First-principles data

Calculations on AgNbTeO6 (space group P-31c) with r2SCAN yield a shear modulus of 22.1 GPa, an E of 60.7 GPa, a negative ratio of transverse to axial strain of 0.37, a volumetric mass density of 5.72 g/cm^3, a bulk modulus of 57.5 GPa and an AU of 4.1.
With HSE06+SOC, we obtain for AsBiSe3 (space group P21/m) a ratio of electrical conductivity to relaxation time along the highest-conductivity axis at 600 K without doping of 0.020 ×10¹⁸ per Ω m s, a ratio of electrical conductivity to relaxation time along the highest-conductivity axis at 900 K without doping of 0.28 ×10¹⁸ per Ω m s, an undoped σ/τ along the second-best conducting axis at 600 K of 0.0068 ×10¹⁸ per Ω m s, an undoped σ/τ along the second-best conducting axis at 900 K of 0.12 ×10¹⁸ per Ω m s, a σ3/τ (undoped, 600 K) of 0.0028 ×10¹⁸ per Ω m s and a σ3/τ (undoped, 900 K) of 0.043 ×10¹⁸ per Ω m s.